[r²SCAN] Ga3V4Ta2N3 (#15): total magnetic moment per atom = 0.00 Bohr magnetons per atom